1. Cs2Hg3Se4 (Ibam, orthorhombic): r2SCAN+rVV10 cV(298 K) 0.185 J g⁻¹ K⁻¹
2. ordered CdSe0.5S0.5 (I-42d, tetragonal): r2SCAN+rVV10 cV(298 K) 0.281 J g⁻¹ K⁻¹
3. In2TeSe2 (I4_1md, tetragonal): r2SCAN+rVV10 cV(298 K) 0.233 J g⁻¹ K⁻¹
4. fergusonite lutetium niobate (C2/c, monoclinic): r2SCAN meta-GGA cV(298 K) 0.341 J g⁻¹ K⁻¹
5. BaAu2SnSe3S (P1, triclinic): r2SCAN+rVV10 cV(298 K) 0.208 J g⁻¹ K⁻¹
6. BiGeSbO6 (P312): r2SCAN meta-GGA cV(298 K) 0.335 J g⁻¹ K⁻¹
7. rutile-type cobalt(II) fluoride: r2SCAN+U cV(298 K) 0.658 J g⁻¹ K⁻¹